Computed values

Compound, Space group, Method, Remark, Theoretical band gap with SOC [eV]
Nd2EuS4, I-42d, HSE06, 4f levels left out, 1.39